Computed values

MAX-phase Ta2GaC / G0W0@r²SCAN / G0W0 quasiparticle lifetime of electrons 2 eV above the Fermi level: 8.8 fs / hot-electron inelastic mean free path at 2 eV calculated with G0W0: 3.7 nm / hot-electron inelastic mean free path at 5 eV calculated with G0W0: 0.9 nm / τh at 2 eV (G₀W₀): 10.3 fs / hole λ_inel (2 eV, G₀W₀): 4.4 nm